Computed values

Crystal; Symmetry; Theory; Result
Al5BiP4; P2_1; r²SCAN; "cell volume V 447.6 Å³; number of atoms in the cell 20; volume per atom 22.38 Å³"
Hf3ZrOs5Sn; R-3m; r²SCAN; "cell volume V (hexagonal axes) 1024 Å³; number of atoms in the cell 60"
bcc Au; -; PBE; cell volume V (2 atoms) 36.02 Å³
In3AlSbP3; Pm; PET-OMAD-S (machine-learned potential); "cell volume V 208.0 Å³; number of formula units Z 1"
Pb4MgS3Se2; I4mm; PBEsol; "cell volume V (Z = 2) 508.1 Å³; volume per atom 25.40 Å³"
B3AlPSb3; R3m; HSE06; cell volume V (hexagonal axes, 24 atoms) 447.2 Å³
Pd2Au2AgCu2; C2/m; PBEsol; "cell volume V (Z = 2) 205.2 Å³; volume per atom 14.66 Å³"
GeSiO4; Cmmm; r²SCAN; "cell volume V 102.3 Å³; number of formula units Z 2; volume per atom 8.528 Å³"
BaSe3; P-42_1m; HSE06; "cell volume V 230.2 Å³; number of atoms in the cell 8; volume per atom 28.78 Å³"
Ce6NbO12; R-3; r²SCAN; "cell volume V (hexagonal axes) 865.8 Å³; number of atoms in the cell 57"
Mn2Co4TlGa; R-3m; PET-OMat-S (machine-learned potential); cell volume V (hexagonal axes, Z = 3) 304.3 Å³
MgRu4Os2Al2Si7; P-1; r²SCAN; "cell volume V 449.9 Å³; number of formula units Z 2"
Ge7S3SeTe3; R3m; SevenNet-0 (machine-learned potential); "cell volume V (hexagonal axes, 42 atoms) 1064 Å³; volume per atom 25.34 Å³"
Ir2Ni5Ga; Fmmm; PBEsol; cell volume V (32 atoms) 375.6 Å³
Ga4GeSb2Se; I-42m; r2SCAN+rVV10; cell volume V (Z = 2) 416.3 Å³
GaAl3As3Sb; R3m; PET-MAD-S 1.6+D3(BJ) (machine-learned potential); "cell volume V (hexagonal axes) 578.4 Å³; number of formula units Z 3; volume per atom 24.10 Å³"